Calculated properties

With DFT (r2SCAN), we obtain for Sn7In2 (#162) a states at Fermi level with spin-orbit coupling of 0.49 per eV per atom. With DFT (r2SCAN), we obtain for Pt12Zn3Ga (P4/mmm) a states at Fermi level with spin-orbit coupling of 0.89 per eV per atom. With DFT (r2SCAN), we obtain for ThN (Fm-3m) (on the lattice of ScN) a computed band gap of 0.00 eV. Calculations on K2Ag2TeO6 (C2/m) with DFT (r2SCAN) yield a field gradient Vzz (K) of -3.79 ×10²¹ V/m², a field gradient's asymmetry (K) of 0.33, a quadrupole coupling size (K) of 5.53 MHz, a highest NQR line (K) of 2.81 MHz, a field gradient Vzz (Ag) of 7.25 ×10²¹ V/m² and a field gradient's asymmetry (Ag) of 0.80. With r²SCAN + SOC, we obtain for SnRbFrO3 (#15) a valence spin splitting of 0.00 meV, a valence spin splitting coefficient α of 0.00 eV Å, a conduction spin splitting of 0.00 meV and a conduction spin splitting coefficient α of 0.00 eV Å. With DFT (PBEsol), we obtain for TiHfSi2S8 (#119) (remark: without LO-TO splitting) a highest zone-center phonon of 598 cm-1. Calculations on Pd3NiSc4 (#123) with DFT (r2SCAN) yield an interband ε2 (0.5 eV) of 12, an interband ε2 (0.75 eV) of 12, an interband ε2 (1 eV) of 17, an interband ε2 (1.25 eV) of 8.8, an interband ε2 (1.5 eV) of 5.6 and an interband ε2 (2 eV) of 6.4. With r²SCAN+rVV10, we obtain for C28H20Cl6FeN4 (#2) a mean Bader basin volume (N) of 15.1 Å³, a mean Bader basin volume (H) of 6.2 Å³, a mean Bader basin volume (Fe) of 10.2 Å³, a mean Bader basin volume (C) of 9.9 Å³ and a mean Bader basin volume (Cl) of 30.6 Å³. With DFT (r2SCAN), we obtain for NpOSe (#129) a bulk modulus of 115 GPa. With DFT-LDA, we obtain for IrInF6 (#148) a bulk modulus of 69 GPa. With DFT (r2SCAN), we obtain for L12 Tl3Y(111) surface (10.8 Å thick film) a mean distance to the nearest neighbour of 3.255 Å, a distance between the film's outermost nuclei of 8.654 Å and a shortest distance between two atoms of 3.190 Å. With DFT (r2SCAN), we obtain for Al2SeSTe (Cc) (remark: doubtful) a hole mass (harmonic mean over directions) of 1.699 m_e. Calculations on InAuPtSr (#160) with DFT (r2SCAN) yield a states at the Fermi level of 0.43 per eV per atom. Calculations on GaAl2Cu3Se6 (#5) with HSE06+D3 yield a computed smallest direct gap of 1.622 eV. With r²SCAN+rVV10, we obtain for SnSeS (P63mc) a band centre from the valence band top (filled shells, S 3p) of -2.23 eV. With DFT (r2SCAN), we obtain for Cu2Pt8Cr (#12) a volume of 14.5 Å³/atom.